Simulation summary

Calculations on CsRb2Ag3As2 in R-3m with hybrid DFT (HSE06) yield a computed direct band gap of 2.048 eV and a harmonic mean of the directional hole effective masses of 0.824 m₀.

Calculations on Hf2RuPdBi2 in I-42d with DFT (r2SCAN) yield a second-order elastic constant C11 of 197 GPa, a second-order elastic constant C12 of 95.3 GPa, a second-order elastic constant C13 of 95.9 GPa, a second-order elastic constant C33 of 201 GPa, a second-order elastic constant C44 of 53.3 GPa and a second-order elastic constant C66 of 51.6 GPa.

Calculations on Y5Sc in Cm with DFT (r2SCAN) yield a formation energy per atom of 0.02 eV/atom.

Calculations on PdNiAuIn in Pmmm with SevenNet-0 (machine-learned potential) (remark: doubtful: it relaxed to a cell whose proportions differ from the given one's by over 8%) yield a formation energy per atom of -0.23 eV/atom.

Calculations on RbHg2InF8 in P-1 with r2SCAN shifted to the HSE06 gap yield a refractive index at 589 nm for light polarized at 37° to a of 1.55, a n(589 nm) at 46° from the b axis of 1.58 and a principal refractive index at 589 nm (axis inclined 42° to c) of 1.64.

Calculations on Ti5Si in R32 with DFT (r2SCAN) yield a density of 4.58 g/cm³, a formation energy ΔE_cp relative to the most competing phases of 53 meV/atom, a cohesive energy E_c of 4.99 eV/atom and a D(E_F) of 0.73 per eV per atom.

With TM, we obtain for CrPd2Au6 in C2/m (remark: not the ground state; doubtful: it includes the strain energy of another functional's geometry) a formation energy per atom of -0.04 eV/atom.

Calculations on the (201) face of RuTeSe in P213 with DFT (r2SCAN) yield a surface energy γ of 1.23 J/m2.

With DFT (r2SCAN), we obtain for NaCe4N5 in C2/m a magnetic moment per atom of 0.19 Bohr magnetons per atom.

Calculations on Sc4CoRhCu2 in R-3m with r2SCAN + SOC yield an orbital moment of Co for c-axis magnetisation of 0.047 Bohr magnetons, an orbital moment of Rh for c-axis magnetisation of 0.005 Bohr magnetons, a μ_orb of Co (spins ∥ a) of 0.048 Bohr magnetons and a μ_orb of Rh (spins ∥ a) of 0.004 Bohr magnetons.

Calculations on holes in the valence band of InSbSe in Cm with r2SCAN + SOC yield a thermoelectric power at 300 K and a carrier density of 1e+18 cm⁻³ of 498 uV/K, a thermoelectric power at 300 K and a carrier density of 1e+19 cm⁻³ of 304 uV/K, a thermoelectric power at 300 K and a carrier density of 1e+20 cm⁻³ of 139 uV/K and a thermoelectric power at 300 K and a carrier density of 1e+21 cm⁻³ of 36 uV/K.

Calculations on Li3Tl2Br5 in C2/m (under biaxial strain of +1% in the (001) plane, other dimensions fixed) with DFT (r2SCAN) yield a lowest zone-center optical phonon frequency (negative if imaginary) of 27.29 cm^-1, a mean high-frequency relative permittivity of 3.631 and a directionally averaged long-wavelength refractive index of 1.906.

With r2SCAN+rVV10, we obtain for Ti2GaN (0001) deposited on MgSiAs2 (110), fit 2 a smallest cross-interface atomic separation of 2.46 Å and an interface dipole potential step ΔV of 0.780 eV.

With hybrid DFT (HSE06), we obtain for C10H15Cl in P-1 a computed E_g (direct) of 6.81 eV and a computed band gap including spin-orbit coupling of 6.65 eV.

Calculations on the (01-1) surface of RuP3O9 in P-1 (ending in O over P) with DFT (r2SCAN) yield a surface energy γ of 0.81 J/m2.

With DFT (r2SCAN), we obtain for V4ZnAlN2 in P-6m2 a V 3d contribution to N(E_F) in states per eV per V atom of 0.72, a Zn 3d contribution to N(E_F) in states per eV per Zn atom of 0.011, an Al 3p contribution to N(E_F) in states per eV per Al atom of 0.066 and a N 2p contribution to N(E_F) in states per eV per N atom of 0.057.

With DFT (r2SCAN), we obtain for Ca7Pt2Au2 in Imm2 an unscreened Drude plasma energy of 3.09 eV, a lowest bare plasma energy over all polarisations of 3.00 eV, a lowest plasmon frequency of 10.59 eV, a localized surface plasmon resonance quality factor −ε_1/ε_2 at 633 nm of 1.0, a percentage of solar radiation absorbed by an opaque slab of 38 % and a visible light transmittance of a 10 nm film of 45 %.

With r2SCAN+U and HSE06, we obtain for Mg2MnF6 in P-31m an ε(0) of 6.1.

With r2SCAN+rVV10, we obtain for MgBi2 in Cmcm a volume-specific absorption cross-section σ_abs/V of a small sphere in H₂O (400–700 nm) of 14 μm²/μm³ and a volume-specific absorption cross-section σ_abs/V of a small sphere in H₂O (700–1350 nm) of 2.4 μm²/μm³.

With DFT (r2SCAN), we obtain for AcSnRuO6 in P-31c an average volume per atom of 14.6 Å3/atom.

With PET-MAD-S 1.6 (machine-learned potential), we obtain for Sr2Zn in I4/mcm a second-order elastic constant C44 of 5.49 GPa, an isotropic Poisson ratio (VRH) of 0.253, a longitudinal sound velocity v_l (polycrystalline) of 2.696 km s⁻¹, a v_t (polycrystal) of 1.550 km s⁻¹ and a Debye temperature (elastic) of 151.2 K.

Calculations on VFe3Al4 in I4/mmm with DFT (r2SCAN) yield a formation energy per atom of -0.21 eV/atom.

Calculations on Ni at the Al position in AgHg2AlS4 in I-42m with r2SCAN with HSE06 band edges (remark: further charges may be stable) yield an emission FWHM at 300 K for hole capture in charge state -1 of 0.28 eV.

With PBEsol+DMFT, we obtain for Ni5AuSn6 in R-3 a long-time d-shell moment in the paramagnet (maximum over sites) of 0.070 Bohr magnetons, a max. d-shell μ_inst of 0.975 Bohr magnetons and a quasiparticle mass renormalisation of 1.202.